DFT results

At the DFT-r2SCAN level, intermetallic Ir2ZnIn in P4/mmm shows a 5d-projected electron count per Ir site in the occupied bands of 8.3, a mean energy of the filled iridium 5d states measured from the Fermi level of -2.47 eV, a 3d-projected electron count per Zn site in the occupied bands of 10, a mean energy of the filled zinc 3d states measured from the Fermi level of -7.00 eV, a 5s-projected electron count per In site in the occupied bands of 1.0 and a mean energy of the filled indium 5s states measured from the Fermi level of -7.11 eV.
At the DFT-r2SCAN level, K4Er(P3O9)2Cl·3H2O in P6_3/m (remark: 4f levels left out) shows a hull distance of 23 meV per atom and a density of 2.88 g/cm³.
According to r2SCAN+U, NiBa2Te4O10Cl2 in P-1 has a Te–O nearest-neighbor distance of 1.85 Å, a Ni–O nearest-neighbor distance of 2.05 Å, a Ni–Cl nearest-neighbor distance of 2.48 Å and a Ba–O nearest-neighbor distance of 2.70 Å.
According to DFT-HSE06, Ta3PtN in Pm-3m has a min. optical phonon freq. at Γ (imag. as negative) of 78.41 cm^-1.
According to DFT-r2SCAN, intermetallic LaRh in P6_3/mmc has a worst-axis resistivity scaling figure of merit ρ0 × λ of 29.8 ×10⁻¹⁶ Ω m².
At the DFT-r2SCAN level, the cobalt uranium nitride Co2UN2 in P2_1/c (remark: the magnetic order is undecided) shows a total magnetic moment per atom of 0.70 Bohr magnetons per atom.
According to DFT-r2SCAN, La2Pd6Sb in C2/m has an ε2 at 3 eV excluding the intraband (Drude) term of 13 and an ε2 at 5 eV excluding the intraband (Drude) term of 9.2.
According to r2SCAN+rVV10, the rubidium lithium zinc bromide RbLiZnBr4 in P2_1/m has an electron effective mass along [010] of 0.38 mₑ, a conduction-band effective mass at 2° from [101] of 0.39 mₑ and an electron effective mass at 21° from the a axis of 0.46 mₑ.